First-principles data

Crystal; Symmetry; System; Method; Remark; Drude plasma energy (in the basal plane) [eV]
Al₂Ge₂Sr; P-3m1; -; DFT-PBEsol; doubtful; 1.949
beta-AlLi; Fd-3m; uniaxially strained by -1.5% along [111]; PW91; doubtful; 3.037